Simulation summary

CuSe (space group Pbca) was studied in r²SCAN+rVV10, where its unit-cell volume equals 283.4 Å³ and its number of atoms in the cell equals 16.
rocksalt zirconium nitride was studied in RPBE, where its unit cell volume equals 98.59 Å³ and its number of atoms in the cell equals 8.
BiSb7Te12 (space group R3m, rhombohedral) was studied in PBE+D3, where its cell volume (hexagonal axes, Z = 3) equals 1983 Å³ and its volume per atom equals 33.05 Å³.
Hg2SeTe (space group R3m, rhombohedral) was studied in SG4, where its volume of the unit cell (hexagonal axes) equals 761.6 Å³ and its number of formula units Z equals 6.